[GGA-PBEsol] ferrotapiolite (FeTa2O6) (remark: other calculations of this phase find no net moment): magnetic moment per formula unit = 4.00 μB
[r²SCAN] NiV (Pm-3m, no. 221) (remark: another spin order may be lower): net magnetic moment = 2.41 μB/formula unit
[r2SCAN+rVV10] LuZr2Ti3CuTe2 (Amm2, no. 38) (remark: the magnetic order is undecided): total magnetic moment = 0.00 μB per formula unit
[r²SCAN] HgIn4P4S (I-4, no. 82): magnetic moment = 0.00 μB/formula unit
[r2SCAN+rVV10] Cs2Li2NbTe4 (C222): magnetic moment = 1.00 μB per formula unit
[r2SCAN+rVV10] Cd4TeSe3 (Pmm2, no. 25): total magnetic moment = 0.00 μB/formula unit
[GGA-PBEsol] Y2FeAl5Ga (I4mm, no. 107) (remark: doubtful; another spin order may be lower): net moment = 0.73 μB/formula unit
[r2SCAN+rVV10] Y2MoO5(O2) (P21, no. 4): total magnetic moment = 0.00 μB/formula unit
[SCAN] CaBi2Mn3O11 (Pn-3, no. 201) (remark: the magnetic order is undecided): net magnetic moment = 7.00 μB/formula unit
[r²SCAN] MoNi4P (Pnma, no. 62): net magnetic moment = 0.98 μB per formula unit
[N12] KMoOsO6 (P312, no. 149) (remark: another spin order may be lower): magnetic moment = 2.51 μB per formula unit
[r2SCAN+rVV10] Ho2SnI2 (P-3m1, no. 164) (remark: 4f moments left out): magnetic moment = 0.00 μB/formula unit
[r²SCAN] NiHf23N12 (Pmm2, no. 25): total magnetic moment = 0.00 μB/formula unit
[r²SCAN] K2PdF6 (P-3m1): total magnetic moment per formula unit = 0.00 μB
[LDA] CrCu4 (I4/m, no. 87) (remark: another spin order may be lower): total magnetic moment = 3.25 μB per formula unit
[GGA-PBEsol] BaEu2NiO5 (Immm, no. 71) (remark: other calculations of this phase find no net moment): net moment = 13.71 μB/formula unit